Computed values

1. tetragonal SrGaAlSe4 (P4/nbm, no. 125): HSE volume of the unit cell 380.1 Å³, number of formula units Z 2
2. monoclinic La2Ni2Zn (C2/m, no. 12): GGA-PBEsol volume of the unit cell 195.5 Å³, number of formula units Z 2
3. In2B3N4P (Imm2): GGA-PBEsol volume of the unit cell (Z = 2) 210.2 Å³
4. spinel Mg2VO4: GGA-PBEsol volume of the unit cell 577.1 Å³, number of atoms in the cell 56